DFT results

According to r²SCAN+U, triclinic PdCrF6 (No. 2) has a B/G of 1.52, a speed of longitudinal sound waves of 4.46 km s⁻¹, a transverse speed of sound of 2.64 km s⁻¹, a Debye-averaged speed of sound of 2.93 km s⁻¹, a characteristic Debye temperature Θ of 381 K and a minimum phonon thermal conductivity of 1.0 W/mK.

According to r2SCAN, Mn2CoPt (P4/mmm) (remark: metallic, and in good metals electrons carry most of the heat) has a B/G of 1.99, a speed of longitudinal sound waves of 5.24 km s⁻¹, a transverse speed of sound of 2.87 km s⁻¹, a Debye-averaged speed of sound of 3.21 km s⁻¹, a characteristic Debye temperature Θ of 403 K and a minimum phonon thermal conductivity of 1.1 W/mK.

According to r2SCAN, Hf2RuGa3 (P63/mmc) (remark: metallic, and in good metals electrons carry most of the heat) has a B/G of 1.77, a speed of longitudinal sound waves of 4.99 km s⁻¹, a transverse speed of sound of 2.83 km s⁻¹, a Debye-averaged speed of sound of 3.15 km s⁻¹, a characteristic Debye temperature Θ of 370 K and a minimum phonon thermal conductivity of 0.92 W/mK.

According to r2SCAN, Ta2Ni3Al (P63/mmc) (remark: metallic, and in good metals electrons carry most of the heat) has a B/G of 2.08, a speed of longitudinal sound waves of 5.42 km s⁻¹, a transverse speed of sound of 2.93 km s⁻¹, a Debye-averaged speed of sound of 3.27 km s⁻¹, a characteristic Debye temperature Θ of 412 K and a minimum phonon thermal conductivity of 1.1 W/mK.

According to r2SCAN, Mg2Ir3PdSi4 (P-4m2) (remark: metallic, and in good metals electrons carry most of the heat) has a B/G of 3.45, a speed of longitudinal sound waves of 5.15 km s⁻¹, a transverse speed of sound of 2.35 km s⁻¹, a Debye-averaged speed of sound of 2.65 km s⁻¹, a characteristic Debye temperature Θ of 315 K and a minimum phonon thermal conductivity of 0.87 W/mK.

According to r2SCAN, rhombohedral MnIrS3 (No. 148) (remark: metallic, and in good metals electrons carry most of the heat) has a B/G of 2.41, a speed of longitudinal sound waves of 4.98 km s⁻¹, a transverse speed of sound of 2.57 km s⁻¹, a Debye-averaged speed of sound of 2.88 km s⁻¹, a characteristic Debye temperature Θ of 331 K and a minimum phonon thermal conductivity of 0.84 W/mK.

According to r2SCAN, tetragonal Hf2Pd3Zn (No. 99) (remark: metallic, and in good metals electrons carry most of the heat) has a B/G of 2.83, a speed of longitudinal sound waves of 4.39 km s⁻¹, a transverse speed of sound of 2.15 km s⁻¹, a Debye-averaged speed of sound of 2.42 km s⁻¹, a characteristic Debye temperature Θ of 281 K and a minimum phonon thermal conductivity of 0.74 W/mK.

According to r²SCAN+U, orthorhombic Mg2MnO4 (No. 65) has a B/G of 1.41, a speed of longitudinal sound waves of 8.23 km s⁻¹, a transverse speed of sound of 4.97 km s⁻¹, a Debye-averaged speed of sound of 5.49 km s⁻¹, a characteristic Debye temperature Θ of 752 K and a minimum phonon thermal conductivity of 2.1 W/mK.

According to r2SCAN, tetragonal Cr2MnFeAl2 (No. 99) (remark: metallic, and in good metals electrons carry most of the heat) has a B/G of 1.54, a speed of longitudinal sound waves of 5.81 km s⁻¹, a transverse speed of sound of 3.43 km s⁻¹, a Debye-averaged speed of sound of 3.80 km s⁻¹, a characteristic Debye temperature Θ of 473 K and a minimum phonon thermal conductivity of 1.2 W/mK.

At the r2SCAN level, orthorhombic Ba2Zn3Ga (No. 69) (remark: metallic, and in good metals electrons carry most of the heat) shows a B/G of 4.65, a speed of longitudinal sound waves of 2.84 km s⁻¹, a transverse speed of sound of 1.16 km s⁻¹, a Debye-averaged speed of sound of 1.31 km s⁻¹, a characteristic Debye temperature Θ of 128 K and a minimum phonon thermal conductivity of 0.31 W/mK.

According to r2SCAN, ZrTaAu (P4/nmm) (remark: metallic, and in good metals electrons carry most of the heat) has a B/G of 2.64, a speed of longitudinal sound waves of 4.19 km s⁻¹, a transverse speed of sound of 2.10 km s⁻¹, a Debye-averaged speed of sound of 2.36 km s⁻¹, a characteristic Debye temperature Θ of 262 K and a minimum phonon thermal conductivity of 0.65 W/mK.

At the r2SCAN level, monoclinic YAu3Al (No. 11) (remark: metallic, and in good metals electrons carry most of the heat) shows a B/G of 4.10, a speed of longitudinal sound waves of 3.56 km s⁻¹, a transverse speed of sound of 1.53 km s⁻¹, a Debye-averaged speed of sound of 1.73 km s⁻¹, a characteristic Debye temperature Θ of 191 K and a minimum phonon thermal conductivity of 0.51 W/mK.

At the r²SCAN+rVV10 level, monoclinic KLi2(OH)3 (No. 11) shows a B/G of 1.85, a speed of longitudinal sound waves of 5.70 km s⁻¹, a transverse speed of sound of 3.20 km s⁻¹, a Debye-averaged speed of sound of 3.56 km s⁻¹, a characteristic Debye temperature Θ of 506 K and a minimum phonon thermal conductivity of 1.5 W/mK.

According to r²SCAN+rVV10, BaSnS3 (Pnma) has a B/G of 1.87, a speed of longitudinal sound waves of 4.47 km s⁻¹, a transverse speed of sound of 2.50 km s⁻¹, a Debye-averaged speed of sound of 2.78 km s⁻¹, a characteristic Debye temperature Θ of 285 K and a minimum phonon thermal conductivity of 0.63 W/mK.

According to r2SCAN, tetragonal Pd2AuO4 (No. 88) (remark: metallic, and in good metals electrons carry most of the heat) has a B/G of 2.60, a speed of longitudinal sound waves of 4.94 km s⁻¹, a transverse speed of sound of 2.49 km s⁻¹, a Debye-averaged speed of sound of 2.79 km s⁻¹, a characteristic Debye temperature Θ of 362 K and a minimum phonon thermal conductivity of 1.0 W/mK.

According to r2SCAN, Pd2PtAl (Fmmm) (remark: metallic, and in good metals electrons carry most of the heat) has a B/G of 3.94, a speed of longitudinal sound waves of 4.56 km s⁻¹, a transverse speed of sound of 1.99 km s⁻¹, a Debye-averaged speed of sound of 2.24 km s⁻¹, a characteristic Debye temperature Θ of 273 K and a minimum phonon thermal conductivity of 0.79 W/mK.

At the r2SCAN level, tetragonal SrNiOS (No. 129) shows a B/G of 2.86, a speed of longitudinal sound waves of 4.93 km s⁻¹, a transverse speed of sound of 2.41 km s⁻¹, a Debye-averaged speed of sound of 2.71 km s⁻¹, a characteristic Debye temperature Θ of 312 K and a minimum phonon thermal conductivity of 0.81 W/mK.

At the r²SCAN+rVV10 level, monoclinic Sr2SnGeN (No. 11) (remark: metallic, and in good metals electrons carry most of the heat) shows a B/G of 1.58, a speed of longitudinal sound waves of 4.26 km s⁻¹, a transverse speed of sound of 2.50 km s⁻¹, a Debye-averaged speed of sound of 2.77 km s⁻¹, a characteristic Debye temperature Θ of 282 K and a minimum phonon thermal conductivity of 0.60 W/mK.

At the r2SCAN level, orthorhombic YAlB4 (No. 55) (remark: metallic, and in good metals electrons carry most of the heat) shows a B/G of 1.15, a speed of longitudinal sound waves of 9.53 km s⁻¹, a transverse speed of sound of 6.05 km s⁻¹, a Debye-averaged speed of sound of 6.65 km s⁻¹, a characteristic Debye temperature Θ of 913 K and a minimum phonon thermal conductivity of 2.6 W/mK.

At the r²SCAN+U level, triclinic SrZnCo(PO4)2 (No. 2) shows a B/G of 2.08, a speed of longitudinal sound waves of 5.83 km s⁻¹, a transverse speed of sound of 3.15 km s⁻¹, a Debye-averaged speed of sound of 3.52 km s⁻¹, a characteristic Debye temperature Θ of 459 K and a minimum phonon thermal conductivity of 1.3 W/mK.

According to r²SCAN+rVV10, CaLa2CBi (P4/mmm) (remark: metallic, and in good metals electrons carry most of the heat) has a B/G of 1.48, a speed of longitudinal sound waves of 4.25 km s⁻¹, a transverse speed of sound of 2.53 km s⁻¹, a Debye-averaged speed of sound of 2.80 km s⁻¹, a characteristic Debye temperature Θ of 277 K and a minimum phonon thermal conductivity of 0.57 W/mK.

At the r2SCAN level, hexagonal Ba2IrGa3 (No. 194) (remark: metallic, and in good metals electrons carry most of the heat) shows a B/G of 1.79, a speed of longitudinal sound waves of 3.28 km s⁻¹, a transverse speed of sound of 1.86 km s⁻¹, a Debye-averaged speed of sound of 2.06 km s⁻¹, a characteristic Debye temperature Θ of 212 K and a minimum phonon thermal conductivity of 0.46 W/mK.

According to r²SCAN+rVV10, triclinic C17H16N2S (No. 2) has a B/G of 2.10, a speed of longitudinal sound waves of 3.99 km s⁻¹, a transverse speed of sound of 2.15 km s⁻¹, a Debye-averaged speed of sound of 2.40 km s⁻¹, a characteristic Debye temperature Θ of 335 K and a minimum phonon thermal conductivity of 1.0 W/mK.

At the r2SCAN level, tetragonal Ti4FeRu5 (No. 123) (remark: metallic, and in good metals electrons carry most of the heat) shows a B/G of 1.99, a speed of longitudinal sound waves of 6.59 km s⁻¹, a transverse speed of sound of 3.61 km s⁻¹, a Debye-averaged speed of sound of 4.03 km s⁻¹, a characteristic Debye temperature Θ of 496 K and a minimum phonon thermal conductivity of 1.3 W/mK.